With r²SCAN+rVV10, we obtain for B2F8Zn(010) in C2/c, monoclinic (terminated by 2 F over 2 B (out of B2F4), 4 F (out of B2F4), 2 F and Zn, from the bulk band edges) a surface electron affinity of 3.78 eV.

Experimentally, Lu2O2S (P-3m1) has a density of 8.9 g/cm³. Calculations on Lu2O2S in P-3m1 with r²SCAN yield an energy above hull of 0.0 meV/atom, a cohesive energy of 6.92 eV/atom and a density of 8.95 g/cm³.

With PBEsol, we obtain for Co3FeSi2 in C2/m, monoclinic (7.5 GPa) a longest distance from Co to its first shell of neighbours of 2.815 Å and a change in volume of -2.977 %.

With r²SCAN+rVV10, we obtain for CsLi3Ca4Br12 in Im-3 a mean Bader basin volume (Cs) of 36.9 Å³, a mean Bader basin volume (Li) of 4.7 Å³, a mean Bader basin volume (Ca) of 13.6 Å³ and a mean Bader basin volume (Br) of 41.2 Å³.

With r²SCAN, we obtain for Br4GaLa in C2/m, monoclinic a r2SCAN gap without the coupling of 2.78 eV.

With r²SCAN+U and PBEsol+U, we obtain for Co2Mn3O8 in Pmn21 (remark: signs depend on the cell's orientation) a piezoelectric strain coefficient (d15) of -1.7 pC/N, a piezoelectric strain coefficient (d24) of -3.0 pC/N, a piezoelectric strain coefficient (d31) of 0.4 pC/N, a piezoelectric strain coefficient (d32) of -0.1 pC/N and a piezoelectric strain coefficient (d33) of -1.6 pC/N.

Calculations on conduction electrons in GaN3Sr3 in P6_3/m, hexagonal with r²SCAN with spin–orbit coupling (remark: The undoped crystal's own electrons and holes change the coefficient by 10 μV/K or more up to 10¹⁸ per cm³ at 900 K, and the second set's often at heavier doping and lower temperature too. Those values hang on the gap, and on giving electrons and holes the same relaxation time. r2SCAN usually makes a gap too narrow. HSE06 gives these bands a gap of 1.43 eV) yield a Seebeck coefficient at 900 K (doping 1e+18 per cm³) of -414 μV/K, a Seebeck coefficient at 900 K (doping 1e+19 per cm³) of -268 μV/K and a Seebeck coefficient at 900 K (doping 1e+20 per cm³) of -108 μV/K.

With r²SCAN, we obtain for CoIr2Y8 in C2/m, monoclinic a plasma frequency of 2.04 eV, a rms Fermi velocity of 2.33 ×10⁵ m/s, a resistivity times mean free path of 29.7 ×10⁻¹⁶ Ω m², a lowest plasma frequency of 1.56 eV, a highest plasma frequency of 2.67 eV and a resistivity times mean free path along best axis of 18.8 ×10⁻¹⁶ Ω m².

With r²SCAN, we obtain for Au4Ga2SnSr in R-3m, rhombohedral a width of hyperbolic range of 0.16 eV and a mean interband ε2 from 800 to 2500 nm of 38.

Calculations on ordered Hf0.25Zr0.25Ti0.5Te2 in P2/m, monoclinic (-2.25% uniaxial deformation along [100], cell otherwise fixed) with r²SCAN+D3(BJ) yield a density of states within about 0.4 eV of the Fermi level of 0.373 states/eV per atom, an energy relative to the unstrained cell of 4.315 meV/atom and a uniaxial stress, positive in tension of -2.107 GPa.

Calculations on Mg2TiO4 in P4122 with r²SCAN yield a net moment of 0.00 μB/atom.

With r²SCAN shifted to the HSE06 gap, we obtain for Ag2BaS4Si in I222, orthorhombic a refractive index at long wavelengths of 2.35, an electronic permittivity of 5.54, a refractive index at 589 nm of 2.48, a birefringence at long wavelengths of 0.121, a birefringence at 589 nm of 0.139 and an onset of direct absorption at 1 per μm of 3.27 eV.

With r²SCAN, we obtain for Ir3P4RhY2 in P-4m2, tetragonal an energy of formation of -1.14 eV/atom.

With r²SCAN+rVV10, we obtain for MgSn3Te4 in P4/mmm an elastic constant (C11) of 85.4 GPa, an elastic constant (C12) of 46.0 GPa, an elastic constant (C13) of 8.3 GPa, an elastic constant (C33) of 130 GPa, an elastic constant (C44) of 17.5 GPa and an elastic constant (C66) of 58.8 GPa.

With r²SCAN with spin–orbit coupling, we obtain for C11H16ClN5O2 in Cc, monoclinic a valence spin splitting of 0.00 meV and a conduction spin splitting of 1 meV.

Calculations on AlPtYZn2 in Imm2, orthorhombic with r²SCAN yield an interband ε2 (3 eV) of 12 and an interband ε2 (5 eV) of 7.4.

With r²SCAN, we obtain for Sc2Pt3AuSi4 in P-4m2 a mean interband ε2 from 800 to 2500 nm of 22.

With HSE06 with spin–orbit coupling, we obtain for holes in Ag4P2S7 in C2/c a Seebeck coefficient at 900 K (doping 1e+18 per cm³) of 709 μV/K, a Seebeck coefficient at 900 K (doping 1e+19 per cm³) of 510 μV/K, a Seebeck coefficient at 900 K (doping 1e+20 per cm³) of 313 μV/K and a Seebeck coefficient at 900 K (doping 1e+21 per cm³) of 120 μV/K.

With r²SCAN, we obtain for VCrB3 in Cmcm a log moment slope with log volume of 2.53 and a hydrostatic bulk modulus of 256 GPa.

Calculations on B2BaO7Sc2 in R32, rhombohedral with r²SCAN yield an energy above hull of 137 meV/atom, a cohesive energy of 6.70 eV/atom and a density of 2.82 g/cm³.

With r²SCAN+rVV10, we obtain for O2SnSr(001) in Pmmn, orthorhombic a surface energy of 0.22 J/m2.

With HSE06 with spin–orbit coupling, we obtain for GeSc2Te4 in C2/m, monoclinic a undoped carriers of each sign (300 K) of 4e+13 per cm³, a undoped carriers of each sign (600 K) of 9.3e+16 per cm³ and a undoped carriers of each sign (900 K) of 1.7e+18 per cm³.

With HSE06, we obtain for I-42d AgInS2(103) on I-42d AgAlS2(103) (remark: not checked against measurements) a valence offset (film less substrate) of 0.33 eV and a conduction offset (film less substrate) of -1.40 eV.

Calculations on ordered In0.5Al0.5Sb in P-4m2, tetragonal with PBEsol yield a volume of 31.6 Å³/atom.

Calculations on Cu3Ti in Fm-3m, cubic with PET-OMat-S (machine-learned potential) (remark: without LO-TO splitting) yield a top optical phonon of 264 cm-1.

Calculations on CsGaS3 in P21/c with HSE06 yield an electronic permittivity of 3.79, a refractive index of 1.95, a birefringence of 0.201, a reflectance below the gap of 0.103 and an electronic polarisability of 16.3 Å³ per formula unit.

With PET-MAD-S 1.6 (machine-learned potential), we obtain for ordered BeZnTe0.5Se1.5 in Pm, monoclinic ((100) biaxial strain, ε = -1%) a volume of 20.9 Å³/atom.

With r²SCAN with spin–orbit coupling, we obtain for hole carriers in BN in P6_3/mmc, hexagonal a Seebeck coefficient at 900 K (doping 1e+18 per cm³) of 692 μV/K, a Seebeck coefficient at 900 K (doping 1e+19 per cm³) of 494 μV/K, a Seebeck coefficient at 900 K (doping 1e+20 per cm³) of 299 μV/K and a Seebeck coefficient at 900 K (doping 1e+21 per cm³) of 128 μV/K.

Calculations on AuInPtRh in Pmmm, orthorhombic with r²SCAN yield a unscreened plasma energy of free electrons of 5.10 eV, a least unscreened plasma energy over polarisations of 4.51 eV, a lowest plasmon of 20.03 eV, a plasmonic quality −ε1/ε2 at 633 nm of 0.27, a sunlight absorbed by an opaque piece of 39 % and a daylight through a 10 nm film of 25 %.

With r²SCAN, we obtain for AsLiO5Pt in C2/c, monoclinic a net moment of 0.00 μB/atom.

With r²SCAN+rVV10, we obtain for Se2Sn in Fd-3m, cubic (300 K) a cubic forces at classical thermal displacements percent of harmonic of 18, a four phonon percent of heat carrying phonons scattering of 5 and a tunnelling percent of conductivity of 6.

Calculations on ZrMo2C2 in Immm with r²SCAN+D3(BJ) yield a density of states within about 0.2 eV of the Fermi level of 0.586 states/eV per atom.